Calculated properties

Formula; Space group; System; Theory; Remark; Emission linewidth at 300 K for hole capture by the 0 charge state [eV]
B-Nb2O5; C2/c; Cl on O's site, site 8f at 0.11 0.45 0.97; HSE06 hybrid DFT; further charges may be stable; 0.60